{"compound": "Ge2SnSi3C6", "space_group": "P1, No. 1", "method": "HSEsol", "unit-cell volume [Å³]": 142.4, "number of formula units Z": 1}